According to r2SCAN+rVV10, Na2Pb3Br8 (#12) has an elastic modulus c46 of -0.3 GPa.
At the r2SCAN+rVV10 level, RbGaS2 (#15) shows an elastic modulus c44 of 14.7 GPa, an elastic modulus c55 of 14.6 GPa, an elastic modulus c66 of 32.2 GPa, an elastic modulus c15 of 0.0 GPa, an elastic modulus c25 of 0.0 GPa and an elastic modulus c35 of 0.0 GPa.
According to DFT (r2SCAN), CaAuInAl (#12) has an elastic modulus c46 of 0.6 GPa.
At the DFT (r2SCAN) level, Nd4O4Se3 (#38) shows an elastic modulus c11 of 167 GPa, an elastic modulus c12 of 49.9 GPa, an elastic modulus c13 of 49.4 GPa, an elastic modulus c22 of 185 GPa, an elastic modulus c23 of 61.3 GPa and an elastic modulus c33 of 129 GPa.
At the DFT (r2SCAN) level, Zr6GaSn2 (#189) shows an elastic modulus c11 of 204 GPa, an elastic modulus c12 of 74.0 GPa, an elastic modulus c13 of 79.2 GPa, an elastic modulus c33 of 155 GPa and an elastic modulus c44 of 75.2 GPa.
At the DFT (r2SCAN) level, V3W2 (#12) shows an elastic modulus c44 of 76.3 GPa, an elastic modulus c55 of 83.2 GPa, an elastic modulus c66 of 64.3 GPa, an elastic modulus c15 of 9.4 GPa, an elastic modulus c25 of -13.1 GPa and an elastic modulus c35 of 8.2 GPa.
At the DFT (r2SCAN) level, omega-Zr (P6/mmm) shows an elastic modulus c11 of 167 GPa, an elastic modulus c12 of 70.7 GPa, an elastic modulus c13 of 48.0 GPa, an elastic modulus c33 of 210 GPa and an elastic modulus c44 of 39.9 GPa.
At the DFT (r2SCAN) level, Sr2IrZn3Ga4 (#115) shows an elastic modulus c11 of 119 GPa, an elastic modulus c12 of 25.3 GPa, an elastic modulus c13 of 56.3 GPa, an elastic modulus c33 of 111 GPa, an elastic modulus c44 of 38.4 GPa and an elastic modulus c66 of 27.3 GPa.
At the r2SCAN+rVV10 level, LaSe2 (#14) shows an elastic modulus c44 of 54.7 GPa, an elastic modulus c55 of 32.6 GPa, an elastic modulus c66 of 32.9 GPa, an elastic modulus c15 of 0.4 GPa, an elastic modulus c25 of 2.1 GPa and an elastic modulus c35 of 3.5 GPa.
According to DFT (r2SCAN), HfGa (#57) has an elastic modulus c44 of 88.5 GPa, an elastic modulus c55 of 77.2 GPa and an elastic modulus c66 of 88.0 GPa.
According to DFT (r2SCAN), Ti3Nb2Rh (#65) has an elastic modulus c11 of 214 GPa, an elastic modulus c12 of 155 GPa, an elastic modulus c13 of 122 GPa, an elastic modulus c22 of 217 GPa, an elastic modulus c23 of 125 GPa and an elastic modulus c33 of 196 GPa.
At the DFT (r2SCAN) level, Zr4GaN2 (#63) shows an elastic modulus c44 of 94.9 GPa, an elastic modulus c55 of 118 GPa and an elastic modulus c66 of 141 GPa.
According to DFT (r2SCAN), YCoAl5 (#123) has an elastic modulus c11 of 215 GPa, an elastic modulus c12 of 40.4 GPa, an elastic modulus c13 of 42.6 GPa, an elastic modulus c33 of 218 GPa, an elastic modulus c44 of 74.0 GPa and an elastic modulus c66 of 73.6 GPa.
At the r2SCAN+rVV10 level, Ca4GeSe5 (#79) shows an elastic modulus c11 of 115 GPa, an elastic modulus c12 of 26.5 GPa, an elastic modulus c13 of 15.8 GPa, an elastic modulus c33 of 116 GPa, an elastic modulus c44 of 24.3 GPa and an elastic modulus c66 of 36.4 GPa.
According to DFT (r2SCAN), SrCaNi2In4 (#38) has an elastic modulus c44 of 31.8 GPa, an elastic modulus c55 of 30.2 GPa and an elastic modulus c66 of 54.6 GPa.
At the DFT (r2SCAN) level, YAgCr2O8 (#82) shows an elastic modulus c16 of 11.3 GPa.
At the DFT (r2SCAN) level, Sc4SbSe2 (Cmcm) shows an elastic modulus c11 of 129 GPa, an elastic modulus c12 of 60.8 GPa, an elastic modulus c13 of 56.6 GPa, an elastic modulus c22 of 108 GPa, an elastic modulus c23 of 68.5 GPa and an elastic modulus c33 of 123 GPa.
At the DFT (r2SCAN) level, Ba2Rh2Si (#15) shows an elastic modulus c46 of 5.4 GPa.
According to DFT (r2SCAN), NbAgZn6 (#123) has an elastic modulus c11 of 184 GPa, an elastic modulus c12 of 63.9 GPa, an elastic modulus c13 of 103 GPa, an elastic modulus c33 of 136 GPa, an elastic modulus c44 of 62.9 GPa and an elastic modulus c66 of 43.3 GPa.
According to r2SCAN+rVV10, Y4SnTeSe2 (#10) has an elastic modulus c44 of 60.0 GPa, an elastic modulus c55 of 60.3 GPa, an elastic modulus c66 of 45.3 GPa, an elastic modulus c15 of -23.3 GPa, an elastic modulus c25 of 23.5 GPa and an elastic modulus c35 of 2.6 GPa.
According to DFT (r2SCAN), Ba2Si3O8 (#14) has an elastic modulus c44 of 36.1 GPa, an elastic modulus c55 of 35.6 GPa, an elastic modulus c66 of 37.3 GPa, an elastic modulus c15 of 7.2 GPa, an elastic modulus c25 of 1.5 GPa and an elastic modulus c35 of -2.9 GPa.
At the DFT (r2SCAN) level, Ag5SF4 (I4/m) shows an elastic modulus c11 of 106 GPa, an elastic modulus c12 of 60.9 GPa, an elastic modulus c13 of 59.6 GPa, an elastic modulus c33 of 110 GPa, an elastic modulus c44 of 2.6 GPa and an elastic modulus c66 of 3.8 GPa.
According to DFT (r2SCAN), Ti5Ge4 (#62) has an elastic modulus c44 of 100 GPa, an elastic modulus c55 of 83.3 GPa and an elastic modulus c66 of 69.1 GPa.
According to r2SCAN+rVV10, Cd4Te2SeS (#121) has an elastic modulus c11 of 61.3 GPa, an elastic modulus c12 of 44.5 GPa, an elastic modulus c13 of 43.9 GPa, an elastic modulus c33 of 58.7 GPa, an elastic modulus c44 of 19.3 GPa and an elastic modulus c66 of 21.5 GPa.
At the DFT (r2SCAN) level, RhPt3Sn4 (#10) shows an elastic modulus c11 of 296 GPa, an elastic modulus c12 of 95.2 GPa, an elastic modulus c13 of 94.7 GPa, an elastic modulus c22 of 187 GPa, an elastic modulus c23 of 136 GPa and an elastic modulus c33 of 186 GPa.
At the DFT (r2SCAN) level, Y4Sc (#139) shows an elastic modulus c11 of 78.9 GPa, an elastic modulus c12 of 9.8 GPa, an elastic modulus c13 of 34.5 GPa, an elastic modulus c33 of 57.1 GPa, an elastic modulus c44 of 38.9 GPa and an elastic modulus c66 of 27.2 GPa.
At the DFT (r2SCAN) level, Li2TaNbO6 (#99) shows an elastic modulus c11 of 287 GPa, an elastic modulus c12 of 86.2 GPa, an elastic modulus c13 of 85.8 GPa, an elastic modulus c33 of 164 GPa, an elastic modulus c44 of 42.9 GPa and an elastic modulus c66 of 134 GPa.
According to r2SCAN+rVV10, AsSeS (C2/m) has an elastic modulus c11 of 55.4 GPa, an elastic modulus c12 of 3.2 GPa, an elastic modulus c13 of -4.9 GPa, an elastic modulus c22 of 82.6 GPa, an elastic modulus c23 of 35.9 GPa and an elastic modulus c33 of 79.5 GPa.
According to DFT (r2SCAN), Mn2Pd8In (C2/m) has an elastic modulus c46 of -1.6 GPa.
According to r2SCAN+rVV10, Y4Sb3As (#65) has an elastic modulus c11 of 125 GPa, an elastic modulus c12 of 20.4 GPa, an elastic modulus c13 of 62.2 GPa, an elastic modulus c22 of 168 GPa, an elastic modulus c23 of 20.9 GPa and an elastic modulus c33 of 123 GPa.
At the r2SCAN+U level, Na2CrH2F8 (#12) shows an elastic modulus c46 of -5.9 GPa.
At the DFT (r2SCAN) level, CuP3O9 (#9) shows an elastic modulus c44 of 50.5 GPa, an elastic modulus c55 of 54.6 GPa, an elastic modulus c66 of 64.9 GPa, an elastic modulus c15 of -14.9 GPa, an elastic modulus c25 of 1.3 GPa and an elastic modulus c35 of -3.5 GPa.